DFT results

AgCuCdGeSe4 (space group I-4) / r²SCAN+SOC (remark: The undoped crystal's own electrons and holes change the coefficient by 10 μV/K or more up to 10¹⁸ per cm³ at 300 K, up to 10¹⁹ at 600 K and up to 10²⁰ at 900 K, and the second set's often at heavier doping and lower temperature too. Those values, of which some even have their sign reversed, hang on the gap, and on giving electrons and holes the same relaxation time. r2SCAN usually makes a gap too narrow. HSE06 gives these bands a gap of 0.76 eV) / undoped Seebeck coefficient (300 K): -176 μV/K / undoped Seebeck coefficient (600 K): -103 μV/K / undoped Seebeck coefficient (900 K): -80 μV/K
Co9 Ti2 Zr1 (space group R-3m) / DFT-r2SCAN / nearest neighbours (Co–Co): 2.33 Å / nearest neighbours (Ti–Co): 2.71 Å / nearest neighbours (Zr–Co): 2.75 Å